At the HSE level, K5BrCl4 in R-3m shows a computed least direct gap of 5.89 eV, a computed band gap with spin-orbit coupling of 5.73 eV and a computed least direct gap with spin-orbit coupling of 5.73 eV. At the r2SCAN+rVV10 level, YIrBi in F-43m shows an interband ε2 (0.5 eV) of 13, an interband ε2 (0.75 eV) of 21, an interband ε2 (1 eV) of 11, an interband ε2 (1.25 eV) of 4.3, an interband ε2 (1.5 eV) of 3.0 and an interband ε2 (2 eV) of 11. At the r²SCAN level, cubic CePt₃ in Pm-3m, No. 221 shows a permittivity at 633 nm (ε1) of 27 and a permittivity at 633 nm (ε2) of 18. According to r2SCAN+rVV10, P213 ZrOS(110) on F-43m ScAuSn(110) has a work of separation of 1.33 J/m², a shortest distance across of 2.07 Å and an interface dipole of 0.0582 eV. According to r2SCAN+rVV10 with HSE06 band edges, tellurium replacing arsenic in monoclinic Ge₂SiAs₃ in C2/m, No. 12 (site 4i at 0.34 0 0.95, in the growth that favours it most) (remark: further charges may be stable) has a formation energy with Fermi level at valence band top (charge +1) of 0.24 eV, a formation energy with Fermi level at valence band top (charge -1) of 2.35 eV and a formation energy with Fermi level at valence band top (charge -2) of 4.08 eV. At the r2SCAN+rVV10 level, Li2In2GeSe6 in Cc shows a formation energy of -0.82 eV/atom. According to r²SCAN, trigonal Hf₂(CN₂)N₂ in P-3m1, No. 164 (at 300 K) has a median free path (heat carriers) of 9.4 nm, a median speed (heat carriers) of 2.7 km/s and a median lifetime (heat carriers) of 3.5 ps. According to r²SCAN, SrRh2Si2 in Fddd (remark: metallic, and in good metals electrons carry most of the heat) has a bulk over shear modulus of 2.40, a longitudinal sound speed of 5.35 km/s, a transverse sound speed of 2.77 km/s, a mean sound speed of 3.10 km/s, a Debye temperature of 345 K and a minimum lattice thermal conductivity of 0.85 W/(m K). At the strained cells' stresses (r2SCAN+D4) level, rhombohedral Lu₂GeI₂ in R-3m, No. 166 (temperature: 900, bands: hse06, carriers: electrons, doping: 19) shows a longitudinal modulus, as AMSET was given it of 47 GPa. At the r²SCAN level, orthorhombic Dy₂OsB₆ in Pbam, No. 55 shows an elastic constant (C44) of 201 GPa, an elastic constant (C55) of 206 GPa and an elastic constant (C66) of 219 GPa. At the r2SCAN+U level, monoclinic KPu₂O₇ in Pm, No. 6 shows a formation energy of -2.33 eV/atom. According to r²SCAN, Cs2Li3GaO4 in Ibam has a mean Bader basin volume (Cs) of 30.1 Å³, a mean Bader basin volume (Li) of 3.0 Å³, a mean Bader basin volume (Ga) of 8.9 Å³ and a mean Bader basin volume (O) of 17.6 Å³. At the r²SCAN level, tetragonal YGeS in I4/mmm, No. 139 shows a colour CIELAB (L*) of 74, a colour CIELAB (a*) of 7, a colour CIELAB (b*) of 18 and a colour CIELAB (C*) of 19. According to r²SCAN, orthorhombic Sc₄PN₂ in Cmcm, No. 63 has a plasma frequency of 2.52 eV, a rms Fermi velocity of 3.05 ×10⁵ m/s, a resistivity times mean free path of 25.0 ×10⁻¹⁶ Ω m², a lowest plasma frequency of 2.09 eV, a highest plasma frequency of 2.71 eV and a resistivity times mean free path along best axis of 21.7 ×10⁻¹⁶ Ω m². According to r2SCAN+SOC, orthorhombic Ag₃In₅ in Pmmm, No. 47 has a volume of 21.9 Å³/atom. At the r2SCAN+rVV10 shifted to the HSE06 gap level, monoclinic K₃Na₂InBr₆ in C2/m, No. 12 shows an onset of direct absorption at 1 per μm of 3.85 eV, a computed onset above band gap of 0.03 eV, an onset of direct absorption at 10 per μm of 4.23 eV, a direct absorption at 589 nm of 0.00 per μm and an efficiency of an ideal solar cell 0.5 μm thick by direct absorption of 0.2 %. At the r²SCAN level, rhombohedral Pd₂PtAu in R-3m, No. 166 shows a log moment slope with log volume of 2.99 and a hydrostatic bulk modulus of 193 GPa. At the r²SCAN level, orthorhombic ZnMnAlS₄ in Imma, No. 74 (remark: without LO-TO splitting) shows a highest zone-center phonon frequency of 408 cm-1. According to HSE06 + SOC, p-type transport in orthorhombic ZrMo₂O₈ in Pmn2₁, No. 31 has a Seebeck coefficient at 900 K (doping 1e+18 per cm³) of 817 μV/K, a Seebeck coefficient at 900 K (doping 1e+19 per cm³) of 619 μV/K, a Seebeck coefficient at 900 K (doping 1e+20 per cm³) of 420 μV/K and a Seebeck coefficient at 900 K (doping 1e+21 per cm³) of 223 μV/K. According to r²SCAN, triclinic PtAl₄Ge₅ in P-1, No. 2 has a computed band gap of 0.00 eV. According to r²SCAN, tetragonal La₂Ni₂Sb in P4/mbm, No. 127 has a volume of 22.4 Å³/atom. At the r2SCAN+D3(BJ)-ATM level, Rb2TeBr5Cl in I4 shows a hole mass (harmonic mean over directions) of 1.501 m_e. At the r²SCAN level, ZrCoZn4 in Pmma shows a states at the Fermi level per eV per atom of its element (Zr 4d) of 0.65, a states at the Fermi level per eV per atom of its element (Co 3d) of 0.76 and a states at the Fermi level per eV per atom of its element (Zn 3d) of 0.009. According to r2SCAN with HSE06's shift, melt-quenched amorphous TaTiSiO<sub>x</sub> (Ta:Ti:Si = 55:32:13) (remark: a learned potential made the glass) has a computed Tauc gap of 4.463 eV and a refractive index at 633 nm of 2.071.